Computed values

We ran r²SCAN+rVV10 shifted to the HSE06 gap on Rb2Cu2GeCl6 [C2/m] and found that its long-wavelength refractive index is 1.96, its high-frequency dielectric constant is 3.85, its refractive index at 589 nm is 2.06, its long-wavelength birefringence is 0.085, its Δn(589 nm) is 0.108 and its V-number is 11.
When C21H18O7 [#1] is calculated with r²SCAN+rVV10 shifted to the HSE06 gap, the long-wavelength refractive index is 1.94, the high-frequency dielectric constant is 3.78, the refractive index at 589 nm is 2.24, the long-wavelength birefringence is 0.780, the Δn(589 nm) is 1.358 and the energy at which direct absorption first reaches 1 per micrometre is 2.52 eV.
When NaLi3Pa2Te6 [C2/m] is calculated with r²SCAN+rVV10 shifted to the HSE06 gap, the long-wavelength refractive index is 2.68, the high-frequency dielectric constant is 7.18, the refractive index at 589 nm is 2.96, the long-wavelength birefringence is 0.156, the Δn(589 nm) is 0.178 and the energy at which direct absorption first reaches 1 per micrometre is 1.54 eV.
We ran r²SCAN+rVV10 shifted to the HSE06 gap on KTcBr6Cl [P1] and found that its long-wavelength refractive index is 2.29, its high-frequency dielectric constant is 5.23, its refractive index at 589 nm is 2.67, its long-wavelength birefringence is 0.715, its Δn(589 nm) is 1.174 and its energy at which direct absorption first reaches 1 per micrometre is 2.33 eV.
We ran r²SCAN+rVV10 shifted to the HSE06 gap on Sn2GeS4 [#11] and found that its long-wavelength refractive index is 2.89, its high-frequency dielectric constant is 8.37, its refractive index at 589 nm is 3.29, its long-wavelength birefringence is 0.114, its Δn(589 nm) is 0.226 and its energy at which direct absorption first reaches 1 per micrometre is 2.31 eV.
When K4Na2BiAs [#187] is calculated with r²SCAN+rVV10 shifted to the HSE06 gap, the long-wavelength refractive index is 2.72, the high-frequency dielectric constant is 7.41, the refractive index at 589 nm is 3.45, the long-wavelength birefringence is 0.128, the Δn(589 nm) is 0.368 and the energy at which direct absorption first reaches 1 per micrometre is 0.79 eV.
When EuSc2O4 [#227] is calculated with r²SCAN shifted to the HSE06 gap, the long-wavelength refractive index is 2.18, the high-frequency dielectric constant is 4.75, the refractive index at 589 nm is 2.40, the energy at which direct absorption first reaches 1 per micrometre is 1.82 eV, the calculated absorption threshold measured from the band-gap energy is 0.16 eV and the energy at which direct absorption first reaches 10 per micrometre is 2.67 eV.
When Ni4Mo4O17(O2) [P1] is calculated with r²SCAN+U shifted to the HSE06 gap, the long-wavelength refractive index is 1.93, the high-frequency dielectric constant is 3.74, the refractive index at 589 nm is 2.02, the long-wavelength birefringence is 0.105, the Δn(589 nm) is 0.150 and the energy at which direct absorption first reaches 1 per micrometre is 2.20 eV.
We ran r²SCAN shifted to the HSE06 gap on La2Cu(SeO3)4 [P21/c] and found that its long-wavelength refractive index is 1.80, its high-frequency dielectric constant is 3.25, its refractive index at 589 nm is 1.83, its long-wavelength birefringence is 0.076, its Δn(589 nm) is 0.082 and its V-number is 45.
When rhombohedral barium cerium oxide is calculated with r²SCAN shifted to the HSE06 gap, the long-wavelength refractive index is 2.06, the high-frequency dielectric constant is 4.24, the refractive index at 589 nm is 2.12, the long-wavelength birefringence is 0.038, the Δn(589 nm) is 0.041 and the V-number is 25.
We ran r²SCAN shifted to the HSE06 gap on Ni2GeSe4 [#62] and found that its long-wavelength refractive index is 3.28, its high-frequency dielectric constant is 10.8, its refractive index at 589 nm is 4.40, its long-wavelength birefringence is 0.183, its Δn(589 nm) is 0.069 and its energy at which direct absorption first reaches 1 per micrometre is 1.83 eV.
We ran r²SCAN+U shifted to the HSE06 gap on Mn5(SO3)2(SO4)(OH)4·2H2O [#11] and found that its long-wavelength refractive index is 1.67, its high-frequency dielectric constant is 2.79, its refractive index at 589 nm is 1.69, its long-wavelength birefringence is 0.027, its Δn(589 nm) is 0.029 and its V-number is 50.
When Rb3Tm2BiS6 [C2/m] is calculated with r²SCAN+rVV10 shifted to the HSE06 gap, the long-wavelength refractive index is 2.31, the high-frequency dielectric constant is 5.35, the refractive index at 589 nm is 2.44, the long-wavelength birefringence is 0.135, the Δn(589 nm) is 0.170 and the V-number is 14.
When NaTm(SO4)2 [#11] is calculated with r²SCAN shifted to the HSE06 gap, the long-wavelength refractive index is 1.62, the high-frequency dielectric constant is 2.63, the refractive index at 589 nm is 1.63, the long-wavelength birefringence is 0.053, the Δn(589 nm) is 0.055 and the V-number is 79.
When TlNdP4O12 [#14] is calculated with r²SCAN shifted to the HSE06 gap, the long-wavelength refractive index is 1.69, the high-frequency dielectric constant is 2.84, the refractive index at 589 nm is 1.70, the long-wavelength birefringence is 0.006, the Δn(589 nm) is 0.007 and the V-number is 57.
We ran r²SCAN+rVV10 shifted to the HSE06 gap on Ba2CdS3 [#62] and found that its long-wavelength refractive index is 2.24, its high-frequency dielectric constant is 5.03, its refractive index at 589 nm is 2.35, its long-wavelength birefringence is 0.031, its Δn(589 nm) is 0.038 and its V-number is 16.
We ran r²SCAN+rVV10 shifted to the HSE06 gap on PdH2I4 [#2] and found that its long-wavelength refractive index is 2.26, its high-frequency dielectric constant is 5.11, its refractive index at 589 nm is 2.64, its long-wavelength birefringence is 0.538, its Δn(589 nm) is 0.865 and its energy at which direct absorption first reaches 1 per micrometre is 2.09 eV.
When Cs2KCmF6 [P-1] is calculated with r²SCAN shifted to the HSE06 gap, the long-wavelength refractive index is 1.49, the high-frequency dielectric constant is 2.22, the refractive index at 589 nm is 1.50, the long-wavelength birefringence is 0.002, the Δn(589 nm) is 0.002 and the V-number is 82.
We ran r²SCAN shifted to the HSE06 gap on LuCu2O4 [#15] and found that its long-wavelength refractive index is 2.64, its high-frequency dielectric constant is 6.97, its refractive index at 589 nm is 3.71, its long-wavelength birefringence is 0.594, its Δn(589 nm) is 0.770 and its energy at which direct absorption first reaches 1 per micrometre is 1.88 eV.
When TbP5O14 [P21/c] is calculated with r²SCAN shifted to the HSE06 gap, the long-wavelength refractive index is 1.61, the high-frequency dielectric constant is 2.60, the refractive index at 589 nm is 1.62, the long-wavelength birefringence is 0.023, the Δn(589 nm) is 0.024 and the V-number is 81.
We ran r²SCAN+rVV10 shifted to the HSE06 gap on Rb6H5Cl [#12] and found that its long-wavelength refractive index is 1.60, its high-frequency dielectric constant is 2.54, its refractive index at 589 nm is 1.64, its long-wavelength birefringence is 0.001, its Δn(589 nm) is 0.001 and its V-number is 20.
We ran r²SCAN shifted to the HSE06 gap on Sr3Cu2Fe2O5Se2 [#139] and found that its long-wavelength refractive index is 2.40, its high-frequency dielectric constant is 5.78, its refractive index at 589 nm is 2.60, its long-wavelength birefringence is 0.016, its Δn(589 nm) is 0.045 and its energy at which direct absorption first reaches 1 per micrometre is 2.18 eV.
When RbSbSiS4 [#11] is calculated with r²SCAN+rVV10 shifted to the HSE06 gap, the long-wavelength refractive index is 2.39, the high-frequency dielectric constant is 5.69, the refractive index at 589 nm is 2.57, the long-wavelength birefringence is 0.094, the Δn(589 nm) is 0.135 and the energy at which direct absorption first reaches 1 per micrometre is 2.73 eV.
We ran r²SCAN+rVV10 shifted to the HSE06 gap on ordered AgSn0.5Si0.5Te2 [#42] and found that its long-wavelength refractive index is 3.45, its high-frequency dielectric constant is 11.9, its refractive index at 589 nm is 2.86, its long-wavelength birefringence is 1.127, its Δn(589 nm) is 1.159 and its energy at which direct absorption first reaches 1 per micrometre is 1.43 eV.
We ran r²SCAN+rVV10 shifted to the HSE06 gap on C7H14CuN4S2 [P21] and found that its long-wavelength refractive index is 1.77, its high-frequency dielectric constant is 3.13, its refractive index at 589 nm is 1.81, its long-wavelength birefringence is 0.253, its Δn(589 nm) is 0.294 and its V-number is 20.
We ran r²SCAN+rVV10 shifted to the HSE06 gap on RbCdAuSe2 [#67] and found that its long-wavelength refractive index is 2.38, its high-frequency dielectric constant is 5.67, its refractive index at 589 nm is 2.54, its long-wavelength birefringence is 0.071, its Δn(589 nm) is 0.085 and its V-number is 11.
We ran r²SCAN shifted to the HSE06 gap on KCdB3O6 [#15] and found that its long-wavelength refractive index is 1.59, its high-frequency dielectric constant is 2.53, its refractive index at 589 nm is 1.60, its long-wavelength birefringence is 0.090, its Δn(589 nm) is 0.093 and its V-number is 62.
When LiCa2Zn2P3 [#194] is calculated with r²SCAN shifted to the HSE06 gap, the long-wavelength refractive index is 2.90, the high-frequency dielectric constant is 8.40, the refractive index at 589 nm is 3.24, the long-wavelength birefringence is 0.041, the Δn(589 nm) is 0.079 and the energy at which direct absorption first reaches 1 per micrometre is 2.50 eV.
We ran r²SCAN shifted to the HSE06 gap on beta-trilithium tantalate and found that its long-wavelength refractive index is 1.91, its high-frequency dielectric constant is 3.63, its refractive index at 589 nm is 1.94, its long-wavelength birefringence is 0.033, its Δn(589 nm) is 0.034 and its V-number is 43.
We ran r²SCAN shifted to the HSE06 gap on Sr3Sc2O5Cl2 [I4/mmm] and found that its long-wavelength refractive index is 1.86, its high-frequency dielectric constant is 3.44, its refractive index at 589 nm is 1.88, its long-wavelength birefringence is 0.011, its Δn(589 nm) is 0.012 and its V-number is 45.
We ran r²SCAN+U shifted to the HSE06 gap on YCo3O6 [C2/m] and found that its long-wavelength refractive index is 2.21, its high-frequency dielectric constant is 4.87, its refractive index at 589 nm is 2.29, its long-wavelength birefringence is 0.121, its Δn(589 nm) is 0.140 and its V-number is 20.
We ran r²SCAN shifted to the HSE06 gap on Zn(BH4)2 [I4122] and found that its long-wavelength refractive index is 1.46, its high-frequency dielectric constant is 2.14, its refractive index at 589 nm is 1.48, its long-wavelength birefringence is 0.026, its Δn(589 nm) is 0.029 and its V-number is 44.